formula & symmetry & case & functional & ΔHf (EF = E_VBM + Eg/2) [eV] \\
\hline
Bi2Te4O11 & P21/c & N_O, 4e site at (0.37, 0.52, 0.04), most favorable growth conditions for the defect & r2SCAN with HSE06 band edges & 2.88 \\